Simulation summary

Pd3Se2 in C2/c
functional: r2SCAN
optical absorption per unit volume of a small spherical particle in water between 400 and 700 nm: 21 μm²/μm³
optical absorption per unit volume of a small spherical particle in water between 700 and 1350 nm: 5.5 μm²/μm³

NiPSe in P213
functional: r2SCAN
optical absorption per unit volume of a small spherical particle in water between 400 and 700 nm: 9.6 μm²/μm³
optical absorption per unit volume of a small spherical particle in water between 700 and 1350 nm: 7.3 μm²/μm³

La5Mg4Ag4 in I4/m
functional: r2SCAN
optical absorption per unit volume of a small spherical particle in water between 400 and 700 nm: 24 μm²/μm³
optical absorption per unit volume of a small spherical particle in water between 700 and 1350 nm: 5.2 μm²/μm³

La2Ir4ZnAs3 in P-4m2
functional: r2SCAN
optical absorption per unit volume of a small spherical particle in water between 400 and 700 nm: 13 μm²/μm³
optical absorption per unit volume of a small spherical particle in water between 700 and 1350 nm: 5.3 μm²/μm³